Calculated properties

1. TaW2 (Fmmm): r2SCAN distance to the convex hull 51 meV atom⁻¹, E_coh 8.03 eV atom⁻¹, DOS at the Fermi level 0.41 per eV per atom, γ_band 2.91 mJ/(mol K²), density ρ 18.44 g cm⁻³, heat of formation with spin-orbit effects included -0.066 eV atom⁻¹
2. Hf₂AgC (Cmcm): r2SCAN distance to the convex hull 30 meV atom⁻¹, E_coh 6.39 eV atom⁻¹, DOS at the Fermi level 0.49 per eV per atom, γ_band 4.60 mJ/(mol K²), density ρ 12.22 g cm⁻³, heat of formation with spin-orbit effects included -0.587 eV atom⁻¹
3. B20 RuGe (P2₁3): HSE06, harmonic, at constant volume CV (298 K, harmonic, HSE06) 45.6 J/(mol K)
4. RuFeIr₃ (001) (C2/m), 10.2 Å slab: PBEsol+DMFT electronic specific-heat coefficient γ 22.075 mJ/(mol K²)